{"formula": "H2Mg2O3", "sg": "P-3m1", "xc": "r2SCAN+D3(BJ)", "cell volume V [Å³]": 58.38, "number of atoms in the cell": 7}
{"formula": "triclinic FeK4Sb3S8", "sg": "P-1, no. 2", "xc": "r2SCAN+rVV10", "volume of the conventional unit cell [Å³]": 912.3, "number of atoms in the cell": 32}
{"formula": "rhombohedral AsSbSeTe2", "sg": "R3m, no. 160", "xc": "r2SCAN+rVV10", "volume of the unit cell (hexagonal axes) [Å³]": 431.3, "number of atoms in the cell": 15}
{"formula": "tetragonal Al4NiCoRh2", "sg": "P4mm, no. 99", "xc": "r²SCAN", "volume of the conventional unit cell (8 atoms) [Å³]": 99.59}
{"formula": "cubic WSe3", "sg": "Pm-3m, no. 221", "xc": "GGA-PBE", "conventional cell volume (Z = 1) [Å³]": 121.0}
{"formula": "orthorhombic PbSr2S3", "sg": "Immm, no. 71", "xc": "MACE-MPA-0 (machine-learned potential)", "cell volume [Å³]": 331.0, "number of formula units Z": 2}
{"formula": "hexagonal Sr3BaS4", "sg": "P6_3/mmc, no. 194", "xc": "r²SCAN", "volume of the unit cell [Å³]": 464.2, "number of formula units Z": 2, "volume per atom [Å³]": 29.01}
{"formula": "monoclinic ZnZr2Sc", "sg": "Cm, no. 8", "xc": "r²SCAN", "unit cell volume [Å³]": 168.0, "number of formula units Z": 2, "volume per atom [Å³]": 21.00}
{"formula": "monoclinic CrSc2Rb3S6", "sg": "C2/m, no. 12", "xc": "r²SCAN", "unit-cell volume [Å³]": 562.6, "number of atoms in the cell": 24}
{"formula": "trigonal Rh2YMgGe2", "sg": "P-3m1, no. 164", "xc": "HSE", "unit cell volume (6 atoms) [Å³]": 104.1, "volume per atom [Å³]": 17.35}
{"formula": "tetragonal FeMo2B2", "sg": "P4/mbm, no. 127", "xc": "SevenNet-l3i5 (machine-learned potential)", "conventional cell volume [Å³]": 105.3, "number of formula units Z": 2}
{"formula": "cubic Pd3SrO4", "sg": "Pm-3n, no. 223", "xc": "r²SCAN", "unit cell volume (Z = 2) [Å³]": 199.7}